DFT results

Sc₇Ir₂Se₂ in Imm2, no. 44
functional: r²SCAN
unit-cell volume (22 atoms): 447.3 Å³

RuSe2 in P63/mmc
functional: optB88-vdW
unit-cell volume: 127.4 Å³
number of formula units Z: 2
volume per atom: 21.23 Å³

Y2TlAs3 in P-6m2
functional: PET-MAD-S 1.6 (machine-learned potential)
unit-cell volume: 153.2 Å³
number of formula units Z: 1

CuGeO₃ in P2₁/c, no. 14
functional: r2SCAN+U
unit-cell volume: 204.6 Å³
number of atoms in the cell: 20
volume per atom: 10.23 Å³

NbO₂F in Pmma, no. 51
functional: r²SCAN
unit-cell volume (8 atoms): 119.8 Å³
volume per atom: 14.98 Å³

Ti3Pd3GeSi2 in Imm2
functional: SevenNet-l3i5 (machine-learned potential)
unit-cell volume: 309.4 Å³
number of formula units Z: 2

Ag2MnAuBr6 in R3
functional: r2SCAN+U+rVV10
unit-cell volume (hexagonal axes): 787.5 Å³
number of formula units Z: 3
volume per atom: 26.25 Å³

K₂CdGeSe₄ in I4̄, no. 82
functional: HSE
unit-cell volume: 501.6 Å³
number of atoms in the cell: 16